Simulation summary

At the r²SCAN+U level, the (01-12) surface of GaCr(BO3)2 (R-3) (ending in half a plane of B2O2 over 2 O) shows a surface energy of 1.35 J/m2.